When YPSe2S2 (space group P-1) (at 300 K) is calculated with r2SCAN+rVV10, the lattice thermal conductivity κ_L in the a direction is 2.9 W m-1 K-1, the κ_lat (b axis) is 2.4 W m-1 K-1 and the lattice part of the thermal conductivity along c is 0.72 W m-1 K-1.

When MnRhIrGa (space group F-43m) is calculated with r2SCAN, the density of electronic states at ε_F is 0.45 per eV per atom.

When Mn3CrO8 (space group P63mc) (at 300 K) is calculated with r2SCAN+U, the lattice thermal conductivity along the a axis within a single 100 nm grain is 11 W m-1 K-1, the κ_L along b in a single 100 nm grain is 11 W m-1 K-1 and the single-grain lattice thermal conductivity κ_l (c axis, 100 nm grain) is 9.7 W m-1 K-1.

We ran DD-RSH-CAM on Li_Cd in CdTe (space group P6_422) and found that its (0/-1) thermodynamic transition level above the valence band edge is 0.01 eV and its (0/-1) thermodynamic transition level below the conduction band edge is 1.12 eV. Measurements on CdTe (F-43m) find a defect level above the valence band of 0.058 eV (for Li, acceptor) and a defect level above the valence band of 58 meV (for Li, acceptor, Cd site, photoluminescence).

We ran r2SCAN+rVV10 on Ag2InGaS4 (space group I-4) and found that its volume per atom is 22.7 Å^3/atom.

We ran r2SCAN on Ca2Ag2Au3 (space group C2/m) and found that its shear modulus of elasticity is 23.7 GPa, its Young's modulus is 64.2 GPa, its Poisson ratio is 0.35, its ρ_calc is 9.74 g/cm^3, its bulk modulus is 72.8 GPa and its universal elastic anisotropy (A_U) is 0.29.

We ran r2SCAN+rVV10 on amorphous Si84Y16 oxide (remark: a learned potential made the glass) and found that its volumetric mass density is 2.766 g/cm^3, its Young's modulus is 73.8 GPa, its cation coordination number (mean) is 4.32, its avg. bond length is 1.771 Å and its per-atom formation energy is -3.10 eV atom⁻¹.

We ran r2SCAN on LaCu3Ga2 (space group Cmmm) and found that its unscreened free-carrier plasma energy ħω_p is 5.37 eV, its minimum unscreened plasma energy over polarizations is 4.99 eV, its lowest plasmon frequency is 13.62 eV, its −ε′/ε″ (633 nm) is 0.41, its solar-weighted absorptance of an optically thick sample is 38 % and its visible light transmission (VLT) through a 10 nm film is 28 %.

We ran r2SCANh on Ba7MgSn12O32 (space group Cm) and found that its computed energy gap is 3.44 eV.

When the (110) surface of La2MgNi2 (space group P4/mbm) (ending in half a plane of Mg over La) is calculated with r2SCAN, the surface energy per unit area is 0.99 J/m².

When CH4Bi2O (space group P-42_1m) (at 3 GPa) is calculated with HSE06+D3(BJ), the near-Fermi-level density of states (DOS, window half-width ≈ 0.4 eV) is 0.151 states/eV per atom.

When K2CdSiO4 (space group Pca2_1) is calculated with r2SCAN, the hole mass along the b-axis is 12 m₀ and the hole effective mass along the c axis is 12 m₀.

When MnFe14Al (space group Cmmm) (+1.5% uniaxial strain along [001]) is calculated with MACE-MPA-0 (machine-learned potential), the total energy per atom referenced to zero strain is 1.893 meV atom⁻¹ and the uniaxial tensile stress (negative in compression) is 3.463 GPa.

We ran BEEF-vdW on ZrPd3 (space group I4/mmm) and found that its computed energy gap is 0.00 eV.

We ran r2SCAN+rVV10 on WP2 (010)/K3AuO (110) and found that its minimum interfacial distance is 3.29 Å and its interface dipole potential step ΔV is 2.98 eV.

When MgZnTi2O6 (space group C2/c) is calculated with r2SCAN, the bulk modulus is 115 GPa.